| compound | space group | theory | result |
|---|---|---|---|
| Ni12SnB5 | Immm | r2SCAN | Im ε_inter at ħω = 3 eV 9.4; Im ε_inter at ħω = 5 eV 7.7 |
| Sn4TeSe3 | Pm | r2SCAN+rVV10 | Im ε_inter at ħω = 0.5 eV 12; Im ε_inter at ħω = 0.75 eV 13; Im ε_inter at ħω = 1 eV 20; Im ε_inter at ħω = 1.25 eV 26; Im ε_inter at ħω = 1.5 eV 32; Im ε_inter at ħω = 2 eV 48 |
| Sc2Ir5ZnSi2 | P4/mbm | r2SCAN | Im ε_inter at ħω = 0.5 eV 67; Im ε_inter at ħω = 0.75 eV 52; Im ε_inter at ħω = 1 eV 40; Im ε_inter at ħω = 1.25 eV 27; Im ε_inter at ħω = 1.5 eV 20; Im ε_inter at ħω = 2 eV 18 |
| MnPd5Sb | P4/mmm | r2SCAN | Im ε_inter at ħω = 3 eV 11; Im ε_inter at ħω = 5 eV 4.9 |
| CaCu6O8 | Fm-3m | r2SCAN | Im ε_inter at ħω = 3 eV 6.3; Im ε_inter at ħω = 5 eV 2.8 |
| Sr3Cu8Zn3 | Immm | r2SCAN | Im ε_inter at ħω = 0.5 eV 99; Im ε_inter at ħω = 0.75 eV 50; Im ε_inter at ħω = 1 eV 34; Im ε_inter at ħω = 1.25 eV 24; Im ε_inter at ħω = 1.5 eV 16; Im ε_inter at ħω = 2 eV 9.3 |
| PdCuZn | I4mm | r2SCAN | Im ε_inter at ħω = 3 eV 6.8; Im ε_inter at ħω = 5 eV 7.3 |
| IrZnSn | P4/nmm | r2SCAN | Im ε_inter at ħω = 0.5 eV 2.4; Im ε_inter at ħω = 0.75 eV 3.1; Im ε_inter at ħω = 1 eV 4.7; Im ε_inter at ħω = 1.25 eV 6.1; Im ε_inter at ħω = 1.5 eV 9.3; Im ε_inter at ħω = 2 eV 15 |